[SevenNet-l3i5 (machine-learned potential)] Nb5Se4 (I4/m): unit cell volume = 346.4 Å³, number of formula units Z = 2
[r2SCAN+rVV10] Zr3N3Br2Cl (C2/m): cell volume V (Z = 4) = 660.6 Å³
[DFT (PBEsol)] MgCu2-type ScAl₂: conventional cell volume (24 atoms) = 426.4 Å³
[r2SCAN meta-GGA] CaFe₁₅As₃₂ (C2/m): volume of the conventional unit cell (Z = 2) = 1562 Å³, volume per atom = 16.27 Å³